Computed values

| Formula | Symmetry | Method | Result |
|---|---|---|---|
| Sc2Pd2In | P4/mbm | r²SCAN | electrons per atom (filled shells, Sc 3d) 1.7; band centre from the Fermi level (filled shells, Sc 3d) -2.24 eV; electrons per atom (filled shells, Pd 4d) 9.3; band centre from the Fermi level (filled shells, Pd 4d) -3.57 eV; electrons per atom (filled shells, In 5s) 1.2; band centre from the Fermi level (filled shells, In 5s) -5.77 eV |
| Cs₂SF₆ | #164 | r²SCAN | electrons per atom (filled shells, Cs 5p) 6.0; band centre from the valence band top (filled shells, Cs 5p) -6.42 eV; electrons per atom (filled shells, S 3p) 1.8; band centre from the valence band top (filled shells, S 3p) -7.14 eV; electrons per atom (filled shells, F 2p) 5.5; band centre from the valence band top (filled shells, F 2p) -3.65 eV |
| Ba₃Al₂P₄O₁₆ | #2 | r²SCAN | electrons per atom (filled shells, O 2p) 5.1; band centre from the valence band top (filled shells, O 2p) -2.64 eV |
| ZnK₂CsH₅ | #140 | r²SCAN | electrons per atom (filled shells, H 1s) 1.6; band centre from the valence band top (filled shells, H 1s) -1.81 eV |
| Ga₄Ir₂RuCa | #166 | r²SCAN | electrons per atom (filled shells, Ga 4p) 2.2; band centre from the Fermi level (filled shells, Ga 4p) -3.60 eV |
| AuRh₂Ba₆ | #12 | r²SCAN | electrons per atom (filled shells, Ba 5p) 6.0; band centre from the Fermi level (filled shells, Ba 5p) -14.07 eV; electrons per atom (filled shells, Rh 4d) 9.1; band centre from the Fermi level (filled shells, Rh 4d) -1.86 eV; electrons per atom (filled shells, Au 5d) 9.9; band centre from the Fermi level (filled shells, Au 5d) -4.38 eV |
| Fr₄CmO₄ | #12 | r²SCAN+rVV10 | electrons per atom (filled shells, Cm 6d) 1.4; band centre from the valence band top (filled shells, Cm 6d) -2.45 eV; electrons per atom (filled shells, Cm 5f) 6.9; band centre from the valence band top (filled shells, Cm 5f) -1.77 eV; electrons per atom (filled shells, O 2p) 5.0; band centre from the valence band top (filled shells, O 2p) -1.88 eV |
| AuSc₄AsSe₂ | #10 | r²SCAN | electrons per atom (filled shells, As 4p) 4.1; band centre from the Fermi level (filled shells, As 4p) -3.17 eV; electrons per atom (filled shells, Se 4p) 4.8; band centre from the Fermi level (filled shells, Se 4p) -4.72 eV |